Task: estimate the r²SCAN+rVV10 result for ZnCdAs2O7 (Cc).
Answer: volume of the unit cell (44 atoms) 556.6 Å³

Q: What does r²SCAN+rVV10 give for tetragonal InTe2 (#87)?
A: The volume of the unit cell (72 atoms) is 2450 Å³ and the volume per atom is 34.03 Å³.

Task: estimate the r²SCAN result for orthorhombic NaCaCuSi (#31).
Answer: volume of the unit cell (Z = 4) 385.0 Å³

Q: What does PET-OMat-S (machine-learned potential) give for LaZn2 (P6/mmm)?
A: The volume of the unit cell is 69.48 Å³ and the number of atoms in the cell is 3.